With RPBE, we obtain for the (010) surface of Mn3As (Cmcm) (remark: relaxed again to a volume 10% smaller than its try's) an adsorption energy of O by RPBE of 1.01 eV, an adsorption energy of N by RPBE of 1.38 eV and an adsorption energy of N less that of O by RPBE of 0.365 eV.